Simulation summary

Within r²SCAN+rVV10, Rb₅CuO₂S [P4/mmm, No. 123] is found to have a net moment of 0.00 μB/formula unit.
C₃₀H₂₀Co₂N₆O₈ [P1̄, No. 2] was studied in r²SCAN+rVV10, where its magnetic moment equals 0.00 μB per formula unit.